First-principles data

[r²SCAN] Mg2Au3Al [Cmmm], (110) surface, ending in Au over Mg, Au and Al and, on the other side, ending in Mg over Au and Al: mean surface energy = 1.05 J/m², mean tensile surface stress averaged over directions = 1.8 N/m
[r²SCAN] Cu2AgGeS4 [I-42m, no. 121]: formation energy = -0.36 eV/atom